DFT results

Task: estimate the PBE+D4 result for CdZn2SSe2 in I-4m2, no. 119 (using the MgZn2SSe2 cell parameters).
Answer: hole mass (harmonic mean over directions) 0.248 m_e